Calculated properties

SrSe in P63/mmc by DFT-PBEsol → unit cell volume 119.7 Å³, number of formula units Z 2, volume per atom 29.94 Å³
Sc4AlSiNO8 in P21/c by DFT-PBEsol → unit cell volume 683.0 Å³, number of formula units Z 4
TiSn3O5 in P21/c by r2SCAN+rVV10 → cell volume 1107 Å³, number of formula units Z 8, volume per atom 15.38 Å³
monoclinic W4Se2STe5 in Cm by rev-vdW-DF2 → volume of the conventional unit cell 564.1 Å³, number of atoms in the cell 24
orthorhombic EuCdGeS4 in Ama2 by BLYP → cell volume (Z = 4) 740.6 Å³, volume per atom 26.45 Å³
V3Pd4 in P6/mmm by DFT-PBEsol → volume of the unit cell (Z = 1) 96.52 Å³
VMn2 in I4/mmm by DFT-PBEsol → unit-cell volume (6 atoms) 66.60 Å³
orthorhombic SrYMg4Pt2 in Amm2 by DFT-HSE06 → conventional cell volume (Z = 2) 370.5 Å³
trigonal WMoC in P3m1 by PET-MAD-S 1.6 (machine-learned potential) → cell volume (3 atoms) 37.43 Å³, volume per atom 12.48 Å³
monoclinic LaMoN3 in C2/c by DFT-HSE06 → unit cell volume 651.2 Å³, number of atoms in the cell 40
Ni2MnSi in Fm-3m by DFT-PBEsol → volume of the unit cell 177.5 Å³, number of formula units Z 4
monoclinic Be2H(NH2)Br2 in C2 by r2SCAN+rVV10 → volume of the conventional unit cell 226.4 Å³, number of formula units Z 2
gray tin (Sn) by DFT-PBE → volume of the unit cell (8 atoms) 292.2 Å³
wurtzite AlSb in P63mc by SevenNet-l3i5 (machine-learned potential) → conventional cell volume (Z = 2) 121.1 Å³, volume per atom 30.27 Å³
Ca3SnPb2Hg3O6Cl6 in Cm by MACE-MPA-0 (machine-learned potential) → cell volume V 903.5 Å³, number of formula units Z 2
orthorhombic Sr2Cu in Pnnm by DFT-HSE06 → cell volume 250.5 Å³, number of atoms in the cell 6
rhombohedral TlPt2S3 in R-3m by r2SCAN+rVV10 → unit cell volume (hexagonal axes) 785.2 Å³, number of formula units Z 6, volume per atom 21.81 Å³
CdZnSnF6 in P-421m by DFT-r2SCAN → conventional cell volume (Z = 2) 258.7 Å³
orthorhombic SbInO3 in Pnma by SevenNet-l3i5 (machine-learned potential) → unit-cell volume (20 atoms) 278.3 Å³
triclinic C3H6Cl6Si3 in P-1 by r2SCAN+D3(BJ) → unit-cell volume 605.7 Å³, number of atoms in the cell 36, volume per atom 16.83 Å³
hexagonal HfNbN2 in P-6m2 by DFT-PBE → volume of the unit cell (4 atoms) 44.79 Å³
tetragonal LaPtSn2Si in I4mm by DFT-r2SCAN → unit cell volume 229.7 Å³, number of formula units Z 2, volume per atom 22.97 Å³
tetragonal Ni9Al2Sn in P4/mmm by DFT-r2SCAN → unit cell volume (12 atoms) 138.0 Å³
tetragonal CuBe2BS4 in P-42m by DFT-r2SCAN → unit cell volume 114.6 Å³, number of atoms in the cell 8